Co3La8Rh (Cm) was studied in r2SCAN, where its shear modulus equals 14.1 GPa, its E-modulus equals 36.8 GPa, its Poisson ratio equals 0.30, its theoretical density equals 5.80 g/cc, its hydrostatic bulk modulus equals 31.0 GPa and its AU equals 0.08.

Within r2SCAN, Zn4P2BrCl (I-42m) is found to have a shear modulus of 23 GPa and an E-modulus of 61 GPa.

Ba8Si (I4/mmm) was studied in r2SCAN, where its shear modulus equals 4.3 GPa, its E-modulus equals 11.0 GPa, its Poisson ratio equals 0.29, its theoretical density equals 3.64 g/cc, its hydrostatic bulk modulus equals 7.7 GPa and its AU equals 5.6.

Within r2SCAN, chalcopyrite As2MgSn is found to have a shear modulus of 25 GPa and an E-modulus of 64.9 GPa.

Within r2SCAN, PtS (P42/m) is found to have a shear modulus of 56 GPa and an E-modulus of 150 GPa.

Sc3PdSe (Cmcm) was studied in r2SCAN, where its shear modulus equals 36.7 GPa, its E-modulus equals 96.0 GPa, its Poisson ratio equals 0.31, its theoretical density equals 5.00 g/cc, its hydrostatic bulk modulus equals 82.7 GPa and its AU equals 0.57.

Within r2SCAN, Ta3NbV6Ge2 (P3m1) is found to have a shear modulus of 70 GPa and an E-modulus of 187 GPa.

CuSiTa (P4/nmm) was studied in r2SCAN, where its shear modulus equals 106 GPa and its E-modulus equals 273 GPa.

As measured, CdCr2S4 (Fd-3m) has a density of 4.23 g/cm³ (spinel, experimental density). Within r2SCAN, spinel CdCr2S4 is found to have a shear modulus of 34.5 GPa, an E-modulus of 91.6 GPa, a Poisson ratio of 0.33, a theoretical density of 4.21 g/cc, a hydrostatic bulk modulus of 89.3 GPa and an AU of 0.65.

La2Mg4PtRh (Amm2) was studied in r2SCAN, where its shear modulus equals 24.3 GPa, its E-modulus equals 64.2 GPa, its Poisson ratio equals 0.32, its theoretical density equals 6.01 g/cc, its hydrostatic bulk modulus equals 60.3 GPa and its AU equals 2.2.

CoHf6In2 (P-62m) was studied in r2SCAN, where its shear modulus equals 62.7 GPa, its E-modulus equals 160 GPa, its Poisson ratio equals 0.27, its theoretical density equals 12.1 g/cc, its hydrostatic bulk modulus equals 118 GPa and its AU equals 0.22.

Within r2SCAN, Li2N4TiW (Pc) is found to have a shear modulus of 44.7 GPa and an E-modulus of 112 GPa.

Within r2SCAN, Co2GaRhSc4 (R-3m) is found to have a shear modulus of 61.4 GPa, an E-modulus of 154 GPa, a Poisson ratio of 0.25, a theoretical density of 5.80 g/cc, a hydrostatic bulk modulus of 105 GPa and an AU of 0.08.

Within r2SCAN, Al2Si4Sr3 (C2/m) is found to have a shear modulus of 39.9 GPa, an E-modulus of 96.4 GPa, a Poisson ratio of 0.21, a theoretical density of 3.34 g/cc, a hydrostatic bulk modulus of 53.9 GPa and an AU of 0.70.

In experiments on Se2Ta (phase not stated), the bulk modulus is 44 GPa. In experiments on Se2Ta (α), the density is 8.6 g/cm³. 6R-Se2Ta was studied in r²SCAN+rVV10, where its shear modulus equals 30.9 GPa, its E-modulus equals 75.7 GPa, its Poisson ratio equals 0.22, its theoretical density equals 8.49 g/cc, its hydrostatic bulk modulus equals 36.7 GPa and its AU equals 3.6.

CuPbSm (P63mc) was studied in r2SCAN, where its shear modulus equals 48.4 GPa, its E-modulus equals 119 GPa, its Poisson ratio equals 0.23, its theoretical density equals 10 g/cc, its hydrostatic bulk modulus equals 74.0 GPa and its AU equals 0.20.

C8H8CoN4O2S2 (P21/c) was studied in r²SCAN+rVV10, where its shear modulus equals 6.1 GPa, its E-modulus equals 16.6 GPa, its Poisson ratio equals 0.37, its theoretical density equals 1.92 g/cc, its hydrostatic bulk modulus equals 17.2 GPa and its AU equals 18.

LiMn3O6 (Cm) was studied in r2SCAN, where its shear modulus equals 79 GPa and its E-modulus equals 199 GPa.

LiBaSb (P63/mmc) was studied in r²SCAN+rVV10, where its shear modulus equals 26 GPa and its E-modulus equals 62 GPa.

CaIn4Pd2Sr (Amm2) was studied in r2SCAN, where its shear modulus equals 28.1 GPa, its E-modulus equals 72.9 GPa, its Poisson ratio equals 0.30, its theoretical density equals 7.02 g/cc, its hydrostatic bulk modulus equals 58.4 GPa and its AU equals 0.67.

Within r²SCAN+rVV10, SeTe (Fm-3m) is found to have a shear modulus of 10.3 GPa, an E-modulus of 29.4 GPa, a Poisson ratio of 0.43, a theoretical density of 6.42 g/cc, a hydrostatic bulk modulus of 68.0 GPa and an AU of 11.

Within r²SCAN+rVV10, AlInS3 (Cmc21) is found to have a shear modulus of 19.0 GPa, an E-modulus of 49.1 GPa, a Poisson ratio of 0.29, a theoretical density of 3.55 g/cc, a hydrostatic bulk modulus of 33.1 GPa and an AU of 4.8.

AgCu4Sb (F-43m) was studied in r2SCAN, where its shear modulus equals 47.6 GPa, its E-modulus equals 126 GPa, its Poisson ratio equals 0.33, its theoretical density equals 9.32 g/cc, its hydrostatic bulk modulus equals 121 GPa and its AU equals 0.09.

O3PRb (P-421c) was studied in r2SCAN, where its shear modulus equals 14 GPa and its E-modulus equals 35 GPa.